Computed values

crystal	space group	theory	result
Zr4ZnSn	P4/mcc	r2SCAN meta-GGA	elastic constant C11 154 GPa; elastic constant C12 79.5 GPa; elastic constant C13 81.1 GPa; elastic constant C33 178 GPa; elastic constant C44 77.4 GPa; elastic constant C66 31.9 GPa
CuGaI₄	I4̄, tetragonal	r²SCAN+rVV10 and r²SCAN	elastic constant C16 -0.2 GPa
rhombohedral potassium iodate	-	r2SCAN meta-GGA	elastic constant C11 53.0 GPa; elastic constant C12 20.1 GPa; elastic constant C13 18.7 GPa; elastic constant C33 27.6 GPa; elastic constant C44 19.0 GPa; elastic constant C14 4.9 GPa
IrTe₂S₆	C2/m, monoclinic	r²SCAN+rVV10	elastic constant C11 31.4 GPa; elastic constant C12 12.5 GPa; elastic constant C13 18.6 GPa; elastic constant C22 146 GPa; elastic constant C23 30.3 GPa; elastic constant C33 65.4 GPa